Simulation summary

## R32 Ni3Se2(10-11) on I41md NbP(001)
r2SCAN+rVV10 results
minimum interfacial distance: 2.45 Å

## Hf2Si(211) grown on TlBiTe2(10-14)
r2SCAN+rVV10 results
minimum interfacial distance: 2.75 Å
interfacial dipole: -0.129 eV